LaMn2Ni3(110) surface (Cmmm, #65) was studied in RPBE, where its nitrogen adsorption energy calculated with the RPBE functional equals -1.36 eV.